First-principles data

OFR2 predicts that Ru (space group R-3m) has a unit cell volume (hexagonal axes, 9 atoms) of 120.9 Å³.
HSE12 gives MgIn3 (space group Fmmm) a volume of the unit cell of 392.9 Å³ and a number of formula units Z of 4.
HISS gives Sc3Ru2Tl (space group P4/mmm) a cell volume of 110.0 Å³ and a number of atoms in the cell of 6.
r2SCAN+rVV10 gives La2NiZnSi2 (space group Pmm2) a volume of the conventional unit cell of 128.2 Å³ and a number of formula units Z of 1.
r2SCANh predicts that LiAg15Al16Se8S24 (space group P1) has a volume of the conventional unit cell of 1402 Å³, a number of atoms in the cell of 64 and a volume per atom of 21.90 Å³.
MACE-MPA-0+D3(BJ) (machine-learned potential) gives Lu3NbO7 (space group Pnma) a cell volume (44 atoms) of 557.8 Å³.
Stillinger-Weber (force field) gives Hg4TeSe3 (space group P-43m) a volume of the conventional unit cell of 235.8 Å³ and a number of formula units Z of 1.
r2SCAN predicts that Zr3N2 (space group R3m) has a volume of the conventional unit cell (hexagonal axes) of 218.8 Å³ and a number of atoms in the cell of 15.